- monoclinic SiSn (Cm): MACE-MPA-0 (machine-learned potential) unit cell volume 324.0 Å³, number of formula units Z 6
- monoclinic BaAsH (P2<sub>1</sub>/m): PBEsol+D3 unit cell volume (Z = 2) 146.8 Å³, volume per atom 24.47 Å³
- AlB4P5 (R3m): PET-MAD-S 1.6 (machine-learned potential) conventional cell volume (hexagonal axes) 393.6 Å³, number of formula units Z 3
- Hf2Al2C3Bi (R-3m): r2SCAN cell volume V (hexagonal axes) 727.2 Å³, number of formula units Z 6
- tetragonal LiMn<sub>4</sub>GaAs<sub>4</sub> (I-42m): r2SCAN+rVV10 unit cell volume (Z = 2) 408.2 Å³
- rhombohedral bismuth(II) oxide (R-3m): r2SCAN+rVV10 cell volume V (hexagonal axes) 263.5 Å³, number of formula units Z 6
- tetragonal Zr<sub>2</sub>In (I4/mmm): PBEsol volume of the conventional unit cell 131.1 Å³, number of formula units Z 2
- tetragonal BaSrZnTeO<sub>6</sub> (P4<sub>2</sub>/nnm): r2SCAN+rVV10 cell volume V (40 atoms) 516.0 Å³
- M'-lutetium orthotantalate: PET-MAD-S 1.6 (machine-learned potential) unit cell volume 141.7 Å³, number of atoms in the cell 12
- trigonal MgSnZnSe<sub>3</sub> (P3m1): PBEsol unit-cell volume (6 atoms) 130.0 Å³
- trigonal BaAlSiH (P3m1): PBEsol volume of the unit cell (4 atoms) 81.69 Å³, volume per atom 20.42 Å³
- tetragonal Ge<sub>3</sub>Si (P-4m2): r2SCAN conventional cell volume 88.16 Å³, number of formula units Z 1
- orthorhombic Ce<sub>2</sub>Co<sub>3</sub>Si<sub>5</sub> (Ibam): r2SCAN cell volume (Z = 4) 605.6 Å³
- ZnAs (Pbca): r2SCAN conventional cell volume 310.7 Å³, number of atoms in the cell 16
- Sr3Rh2Bi3 (Cmcm): r2SCAN+rVV10 unit cell volume (Z = 4) 889.0 Å³, volume per atom 27.78 Å³
- shandite-type Pd<sub>3</sub>Pb<sub>2</sub>S<sub>2</sub>: r2SCAN conventional cell volume (hexagonal axes, Z = 3) 437.2 Å³